Calculated properties

ivsite (Na3(HSO4)(SO4)), (010) surface plane, top layer a half layer of Na, then O, from the bulk band edges; HSE06; E_vac − E_VBM: 7.2 eV
orthorhombic ScAsO4 in #63; PBEsol; aggregate shear-wave velocity VS: 3.455 km s⁻¹; Debye temperature (elastic): 488.5 K
3R-MoSeS in #160, S vacancy (V_S); r²SCAN+rVV10 with HSE06 band edges; zero-phonon transition energy for hole capture by the q = -1 defect: 0.87 eV; lattice reorganization energy λ (h⁺ capture, initial q = -1): 0.08 eV; vertical emission energy for radiative hole capture by the -1 state: 0.80 eV; PL FWHM (300 K, hole capture, initial charge -1): 0.15 eV
zinc-blende CuBr; rev-vdW-DF2; ωTO(Γ): 130 cm-1; vs experiment: zone-centre TO phonon 133 cm⁻¹ (zincblende, single crystal, Raman scattering)
monoclinic hafnium zirconium gallium nitride Hf4Zr2Ga3N3 in #15; r2SCAN; plasma energy: 3.57 eV; root mean square (RMS) electron velocity on the Fermi surface: 5.03 ×10⁵ m/s; resistivity–mean free path product (ρλ): 20.6 ×10⁻¹⁶ Ω m²; plasma frequency along the direction where it is lowest: 3.09 eV; max. plasma freq.: 3.80 eV; resistivity–mean free path product along the best axis: 19.2 ×10⁻¹⁶ Ω m²
triclinic C12H15NO4S in #2; r²SCAN+rVV10; volume per atom: 10 Å³ per atom
monoclinic MgZn2TeO6 in #15; r2SCAN; 1D u_rms(Mg) at 0 K: 0.053 angstrom; 1D u_rms(Zn) at 0 K: 0.043 angstrom; 1D u_rms(Te) at 0 K: 0.030 angstrom; 1D u_rms(O) at 0 K: 0.056 angstrom
monoclinic lithium iron oxide Li2FeO3 in #5; r²SCAN+U; effective mass of electrons: 9.20 m₀
rhombohedral ZnTiMo(PO4)3 in #161; r²SCAN+U; first-neighbor distance r(P–O): 1.49 angstrom; first-neighbor distance r(Ti–O): 1.89 angstrom; first-neighbor distance r(Mo–O): 2.04 angstrom; first-neighbor distance r(Zn–O): 2.13 angstrom
HfZr2TiO8 in Pm; HSE06; theoretical min. direct gap: 5.181 eV
monoclinic Zn3Co3(AsO4)4 in #14; r²SCAN+U; mh* (∥ b): 16 m₀; hole eff. mass (8° from c): 36 m₀; effective mass of holes at 8° to the bc-plane normal: 47 m₀
monoclinic C2H12Ga2N2 in #14; TM (remark: doubtful); hole effective mass (harmonic mean over directions): 2.405 m₀